Crystal; Space group; Method; Result
U2NiSb4; P-4m2; r2SCAN+rVV10; "E_hull 0.0 meV atom⁻¹; cohesive energy per atom 4.59 eV atom⁻¹; DOS at the Fermi level 0.49 per eV per atom; band-structure Sommerfeld coefficient γ_band 8.12 mJ/(mol K²); mass per unit volume 9.84 g/cm^3; formation energy with SOC -0.575 eV atom⁻¹"
Sr2CaScSe4; P2/m; r2SCAN+rVV10; "E_hull 68 meV atom⁻¹; cohesive energy per atom 4.82 eV atom⁻¹; DOS at the Fermi level 0.31 per eV per atom; band-structure Sommerfeld coefficient γ_band 5.92 mJ/(mol K²); mass per unit volume 4.58 g/cm^3"
Pd2TiTe3; P2_1/m; r2SCAN+rVV10; "E_hull 55 meV atom⁻¹; cohesive energy per atom 4.11 eV atom⁻¹; DOS at the Fermi level 0.69 per eV per atom; band-structure Sommerfeld coefficient γ_band 9.66 mJ/(mol K²); mass per unit volume 7.30 g/cm^3; formation energy with SOC -0.546 eV atom⁻¹"
SrMnAl3; Pm-3m; r2SCAN; "E_hull 139 meV atom⁻¹; cohesive energy per atom 3.33 eV atom⁻¹; DOS at the Fermi level 0.09 per eV per atom; band-structure Sommerfeld coefficient γ_band 1.00 mJ/(mol K²); mass per unit volume 3.52 g/cm^3"